Computed values

crystal & space group & theory & CIE L* & redness (a*) & yellowness (b*) & C*$_{ab}$ \\
\hline
CaPdPtGa$_{2}$ & P4/nmm & r2SCAN & 85 & -2 & 8 & 8 \\
SrMnBi$_{2}$ & I4/mmm & r2SCAN+rVV10 & 66 & -1 & -4 & 4 \\
CuIn$_{2}$Te$_{4}$ & C2/m & r2SCAN+rVV10 & 67 & -1 & -5 & 5 \\
YAg$_{2}$Au$_{8}$ & C2/m & r2SCAN & 85 & -1 & 16 & 16 \\